Task: estimate the r²SCAN result for La3SbSe2 (space group Immm).
Answer: unit-cell volume (12 atoms) 369.1 Å³

Task: estimate the EAM (force field) result for Fe3Pd4 (space group R3).
Answer: unit-cell volume (hexagonal axes) 283.0 Å³, number of atoms in the cell 21 and volume per atom 13.48 Å³

Q: What does HSE06 give for Sr2IrIn2 (space group C2/m)?
A: The unit-cell volume (20 atoms) is 581.8 Å³.

Q: What does r2SCAN+rVV10 give for stannite Cu2MnSnS4 (space group I-42m)?
A: The unit-cell volume (16 atoms) is 320.8 Å³.

Task: estimate the SevenNet-l3i5 (machine-learned potential) result for InAl3PSb3 (space group R3m).
Answer: unit-cell volume (hexagonal axes) 705.5 Å³ and number of formula units Z 3

Task: estimate the SevenNet-0 (machine-learned potential) result for Ca2AgIn (space group Fm-3m).
Answer: unit-cell volume 440.2 Å³, number of formula units Z 4 and volume per atom 27.51 Å³

Task: estimate the MACE-MPA-0 (machine-learned potential) result for YScNi2Al4 (space group Amm2).
Answer: unit-cell volume (Z = 2) 268.2 Å³ and volume per atom 16.76 Å³

Q: What does PBEsol+D3 give for In2Ga3N5 (space group I-4m2)?
A: The unit-cell volume is 258.8 Å³ and the number of formula units Z is 2.